DFT results

C18H26CuN4O8S2 (P-1, #2) / r2SCAN+rVV10 / bulk modulus 20 GPa
Hg2GeSiP4 (I-4) / r2SCAN / bulk modulus 80 GPa
VAg4 (C2/m) / PET-OMat-S (machine-learned potential) / bulk modulus 85 GPa
LiEuO2 (Pnma, #62) / r2SCAN / bulk modulus 110 GPa
CuPtSbSe3 (P2_12_12_1, #19) / r2SCAN / bulk modulus 51 GPa
V4GaC2P (P-6m2) / r2SCAN / bulk modulus 205 GPa
BaMn3Cr4O12 (Im-3, #204) / r2SCAN+U / bulk modulus 211 GPa
Nb2AuC (R-3m, #166) / PBEsol / bulk modulus 211 GPa
TmFe4B (P6/mmm, #191) / r2SCAN / bulk modulus 158 GPa
W3B5 (P-62m) / r2SCAN / bulk modulus 345 GPa
MgAu2AgAl2 (P-3m1, #164) / PBEsol / bulk modulus 108 GPa
TlMn2S4 (P2/m, #10) / r2SCAN+U / bulk modulus 36 GPa